First-principles data

r²SCAN predicts that rhombohedral Ba2CaSi2O6 (R-3m, #166) has a ΔE(VB1–VB2) of 1.32 eV.

r2SCAN+rVV10 gives Sr2YAgSe4 (P2/m) a ΔE(VB1–VB2) of 0.39 eV.

r2SCAN+rVV10 predicts that monoclinic KCuAu2S2 (C2/m, #12) has a ΔE(VB1–VB2) of 0.32 eV.

r2SCAN+rVV10 gives tetragonal silver tetrathiotungstate (I-42m, #121) a ΔE(VB1–VB2) of 0.22 eV.

r²SCAN gives orthorhombic Sr2ZnTeS5 (Cmc2_1, #36) a ΔE(VB1–VB2) of 0.38 eV.

r2SCAN+rVV10 gives monoclinic K2LaP2S7 (P2_1/c, #14) a ΔE(VB1–VB2) of 0.00 eV.

r²SCAN gives WSb2O6 (P21) a ΔE(VB1–VB2) of 0.31 eV.

r2SCAN+rVV10 predicts that monoclinic Tl4Sb2S5 (Cm, #8) has a ΔE(VB1–VB2) of 0.21 eV.

r2SCAN+rVV10 predicts that orthorhombic BaSbTe3 (P2_12_12_1, #19) has a ΔE(VB1–VB2) of 0.00 eV.

r²SCAN predicts that cubic barium calcium tungsten oxide has a ΔE(VB1–VB2) of 0.00 eV.

r2SCAN+rVV10 gives Ba5Bi2OSe (P4/mmm) a ΔE(VB1–VB2) of 0.00 eV.

r²SCAN gives monoclinic Li3Lu(BO3)2 (P2_1/c, #14) a ΔE(VB1–VB2) of 0.00 eV.

r²SCAN gives orthorhombic UTiNb2O10 (Fddd, #70) a ΔE(VB1–VB2) of 0.00 eV.

r²SCAN gives monoclinic zirconium oxysulfate (C2/c, #15) a ΔE(VB1–VB2) of 0.02 eV.